Simulation summary

Within LDA, Ba4HgPb2 (R-3m) is found to have a volume of the unit cell (hexagonal axes, 21 atoms) of 819.9 Å³.

tetragonal BeGeSb₂ (I4̄2d) was studied in AM05, where its volume of the unit cell equals 403.6 Å³, its number of formula units Z equals 4 and its volume per atom equals 25.22 Å³.